Calculated properties

| crystal | space group | theory | remark | result |
|---|---|---|---|---|
| hexagonal YSi2 | - | r²SCAN | - | cell volume V (Z = 1) 57.43 Å³ |
| HfS2 | Pca21 | HSE06 | - | unit cell volume 233.8 Å³; number of atoms in the cell 12; volume per atom 19.48 Å³ |
| WNi3 | P21/m | EAM (force field) | doubtful: it relaxed to a cell whose proportions differ from the given one's by over 8% | volume of the unit cell 192.3 Å³; number of atoms in the cell 16 |
| Mg6TeS5 | Pm | vdW-DF-cx | - | unit cell volume (Z = 1) 299.6 Å³ |
| C3H6CrN2O6 | P21/m | rVV10 | - | volume of the unit cell (36 atoms) 366.8 Å³ |
| intermetallic SrPd3Be2 | P6/mmm | PBEsol | - | conventional cell volume (Z = 1) 91.80 Å³ |
| intermetallic Co6Al5Ga3 | Pm | PBEsol | - | unit-cell volume 176.6 Å³; number of formula units Z 1 |
| Na2Ba | P6222 | r²SCAN | - | cell volume (Z = 3) 441.9 Å³ |
| hafnium zirconium titanium oxide Hf2ZrTiO8 | Pmm2 | MACE-MPA-0 (machine-learned potential) | - | cell volume 133.9 Å³; number of formula units Z 1 |
| Ga3AlSb2PN | Pm | MACE-MPA-0 (machine-learned potential) | doubtful: it relaxed to a cell whose proportions differ from the given one's by over 8% | unit cell volume (8 atoms) 169.5 Å³ |
| Bi2GeSe4 | R-3m | r2SCAN+D4 | - | volume of the unit cell (hexagonal axes) 575.8 Å³; number of formula units Z 3 |
| barium silver tin oxide BaAg2SnO4 | I222 | r²SCAN | - | volume of the conventional unit cell 265.9 Å³; number of atoms in the cell 16 |
| Ca6S5Se | C2/m | PBEsol | - | unit-cell volume (24 atoms) 547.7 Å³; volume per atom 22.82 Å³ |
| MgHg2SSe2 | Cmc21 | PBEsol | - | conventional cell volume (Z = 4) 638.7 Å³ |
| magnesium indium phosphide MgIn2P2 | P63/mmc | r²SCAN | - | unit cell volume 228.3 Å³; number of atoms in the cell 10 |
| CaYAgS3 | Cmcm | r²SCAN | - | cell volume 527.5 Å³; number of atoms in the cell 24 |
| intermetallic Pd6NiIn5 | Immm | PBEsol | - | unit-cell volume (Z = 2) 393.4 Å³ |
| nickel oxide NiO | P42/mmc | PBE+U | - | cell volume 39.29 Å³; number of atoms in the cell 4; volume per atom 9.824 Å³ |
| cesium platinum telluride Cs2PtTe2 | C2/m | r2SCAN+rVV10 | - | cell volume V 375.0 Å³; number of formula units Z 2 |
| SrBeSiO4 | I-4 | r²SCAN | - | unit cell volume 175.3 Å³; number of formula units Z 2; volume per atom 12.52 Å³ |
| intermetallic VPd | Pmma | AM05 | - | volume of the unit cell (4 atoms) 54.34 Å³ |
| lead zinc telluride PbZnTe2 | R-3m | PBEsol | - | unit-cell volume (hexagonal axes, Z = 3) 329.2 Å³ |
| intermetallic Ti3Pt | Pm-3n | r²SCAN | - | conventional cell volume (Z = 2) 126.9 Å³ |
| strontium ruthenium silicide Sr2Ru3Si3 | P4/nmm | r²SCAN | - | unit cell volume (Z = 2) 336.6 Å³ |
| Mg4ZnS2Se3 | Imm2 | PET-MAD-S 1.6 (machine-learned potential) | - | unit cell volume 482.3 Å³; number of atoms in the cell 20; volume per atom 24.12 Å³ |
| Zn5SSe2Te2 | I-4m2 | PET-OMAD-S (machine-learned potential) | - | cell volume V 476.6 Å³; number of formula units Z 2 |
| Sr4As2BrI | R-3m | r2SCAN+SOC | - | volume of the unit cell (hexagonal axes) 832.6 Å³; number of formula units Z 3 |
| intermetallic Ni7PdCu4Sn4 | Pmmm | MACE-MPA-0 (machine-learned potential) | - | unit cell volume (Z = 1) 218.6 Å³ |
| platinum silicide Pt2Si3 | R3m | r²SCAN | - | unit cell volume (hexagonal axes) 238.2 Å³; number of atoms in the cell 15; volume per atom 15.88 Å³ |
| CsSnBr2I | Amm2 | PBEsol | - | unit cell volume (10 atoms) 409.2 Å³ |
| lead tin telluride Pb4SnTe5 | R-3m | r2SCAN+rVV10 | - | cell volume V (hexagonal axes) 1011 Å³; number of formula units Z 3 |
| Ca2Sb2S5 | P21/c | r2SCAN+rVV10 | - | unit cell volume 904.0 Å³; number of atoms in the cell 36 |